{"formula": "TaVO5", "sg": "Pnma", "xc": "r²SCAN+U", "density [g/cm³]": 4.50, "energy above competing phases [meV/atom]": -37}
{"formula": "Li4Mn2P3", "sg": "C2", "xc": "r²SCAN", "largest atomic moment [μB]": 3.78, "magnetisation [T]": 0.32, "size of the spin polarisation at Fermi level [%]": 100}
{"formula": "CuAu-ordered Ga₀.₅Al₀.₅As", "sg": "P-4m2", "case": "+2.4% biaxial strain in the (110) plane", "xc": "GGA-PBEsol", "energy relative to the unstrained cell [meV/atom]": 8.495, "mean in-plane stress, positive in tension [GPa]": 2.428}
{"formula": "hafnium(IV) sulfide", "sg": "Fd-3m", "xc": "r²SCAN, with polar phonons by Feynman's polaron", "mass of the electrons' large polaron [mₑ]": 0.436, "mass of the holes' large polaron [mₑ]": 1.290}
{"formula": "PtCdSn", "sg": "R-3m", "xc": "r²SCAN", "density [g/cm³]": 10.83, "energy above competing phases [meV/atom]": -9, "cohesive energy [eV/atom]": 3.79, "states at Fermi level [per eV per atom]": 0.38}
{"formula": "Ca₂HgP₂", "sg": "Pmmn", "xc": "HSE06", "net magnetic moment [μB/atom]": 0.00}
{"formula": "t-barium tin tetrafluoride", "case": "2D slab, 1 layer", "xc": "rev-vdW-DF2", "cleavage energy [J/m2]": 0.23}
{"formula": "Cs₃Ag₃As₂", "sg": "R-3m", "xc": "GGA-PBE", "density [g/cm³]": 5.22, "energy above competing phases [meV/atom]": -60, "cohesive energy [eV/atom]": 2.32}
{"formula": "La3P2", "sg": "Immm", "xc": "r²SCAN+rVV10", "density [g/cm³]": 5.02, "energy above competing phases [meV/atom]": 64, "cohesive energy [eV/atom]": 5.36, "states at Fermi level [per eV per atom]": 0.72}
{"formula": "TiW₄C₅", "sg": "R-3m", "xc": "GGA-PBE", "density [g/cm³]": 13.54, "energy above competing phases [meV/atom]": 14, "cohesive energy [eV/atom]": 8.09, "states at Fermi level [per eV per atom]": 0.21}
{"formula": "U₂Ni₂In", "sg": "P4/mbm", "xc": "r²SCAN", "density [g/cm³]": 11.94, "energy above competing phases [meV/atom]": 99, "cohesive energy [eV/atom]": 4.72, "states at Fermi level [per eV per atom]": 1.19}
{"formula": "antiperovskite Mn₃RhN", "sg": "Pm-3m", "xc": "r²SCAN", "net magnetic moment [μB/atom]": 0.00}
{"formula": "FeVF₆", "sg": "Fm-3m", "xc": "r²SCAN+U", "volume [Å³/atom]": 14.4}
{"formula": "AgBi3Te3S2", "sg": "C2/m", "xc": "GGA-PBE", "density [g/cm³]": 7.01, "energy above competing phases [meV/atom]": 42, "cohesive energy [eV/atom]": 2.83, "states at Fermi level [per eV per atom]": 0.02}
{"formula": "Cr2SbO6", "sg": "P-31c", "xc": "GGA-PBE", "largest atomic moment [μB]": 2.25, "magnetisation [T]": 0.62, "size of the spin polarisation at Fermi level [%]": 100, "lead of parallel spins over the best other order [meV per magnetic atom]": 5}
{"formula": "Pb₃CdSe₂S₂", "sg": "R3m", "case": "2 + 2 superlattice", "xc": "GGA-PBE", "remark": "doubtful: it includes the strain energy of another functional's geometry", "formation energy [eV/atom]": -0.52}
{"formula": "LuAlS₃", "sg": "Pnma", "xc": "r²SCAN", "net magnetic moment [μB/atom]": 0.00}
{"formula": "LiCuSb", "sg": "F-43m", "case": "(100) surface plane", "xc": "r²SCAN", "surface energy [J/m2]": 0.94}
{"formula": "MgGeN2", "sg": "R3m", "case": "-1.5% biaxial strain in the (0001) plane", "xc": "GGA-PBE", "volume [Å³/atom]": 12.1}
{"formula": "MnThBr₆", "sg": "R3", "xc": "r²SCAN", "volume [Å³/atom]": 35.4}
{"formula": "PtIBr", "sg": "P2₁/c", "xc": "r²SCAN+D4", "net magnetic moment [μB/atom]": 0.00}
{"formula": "CdTh(PO4)2", "sg": "Pc", "xc": "r²SCAN", "bulk modulus [GPa]": 110}
{"formula": "Rb2MnICl3", "sg": "I4mm", "xc": "r²SCAN+U", "theoretical band gap [eV]": 4.24}
{"formula": "Li₂CuSiO₄", "sg": "I-42m", "xc": "GGA-PBE", "theoretical band gap [eV]": 0.48}
{"formula": "Hg₂AlBr₄", "sg": "P-1", "xc": "r²SCAN+D4", "density [g/cm³]": 5.62}
{"formula": "Pb₃Se₂Te", "sg": "P-3m1", "xc": "PET-OMAD-S (machine-learned potential)", "elastic constant C44 [GPa]": 43.12, "Poisson's ratio (Hill average)": 0.272, "longitudinal speed of sound in a polycrystal [km/s]": 3.034, "transverse speed of sound in a polycrystal [km/s]": 1.699, "elastic Debye temperature [K]": 181.2}
{"formula": "OsSbS", "sg": "P21/c", "xc": "r²SCAN, of the electrons alone", "refractive index": 4.024, "birefringence": 0.185}
{"formula": "Li₈Se₃O", "sg": "Pm-3m", "xc": "GGA-PBEsol", "density [g/cm³]": 2.866, "mean distance to the nearest neighbour [Å]": 2.302, "lattice constant a [Å]": 5.633, "mean distance from O to its 8 nearest neighbours [Å]": 2.231, "mean distance from Se to its 8 nearest neighbours [Å]": 2.516}
{"formula": "EuZnCl4", "sg": "I41/a", "xc": "r²SCAN+rVV10", "density [g/cm³]": 4.07, "cohesive energy [eV/atom]": 3.69}
{"formula": "NaCl-type rubidium hydride", "xc": "PET-OMAD-S (machine-learned potential)", "remark": "without LO-TO splitting", "highest zone-center phonon frequency [cm-1]": 405}
{"formula": "CaLaNi₄", "sg": "F-43m", "xc": "r²SCAN", "density [g/cm³]": 7.34, "energy above competing phases [meV/atom]": 10, "cohesive energy [eV/atom]": 4.31, "states at Fermi level [per eV per atom]": 0.95}
{"formula": "Cs₂RbSrBr₅", "sg": "P2₁", "xc": "r²SCAN", "density [g/cm³]": 3.88, "cohesive energy [eV/atom]": 3.33}